Computed values

* Cs2HgCl4 (C2221): r2SCAN+rVV10 total magnetization per formula unit 0.00 μ_B